Simulation summary

According to HSE06 with independent particles, Ag2InGaS4 [I-4] has an independent-particle optical dielectric constant from the HSE06 band structure of 5.52 and a HSE06 absorption coefficient at 248 nm of 33.53 per μm.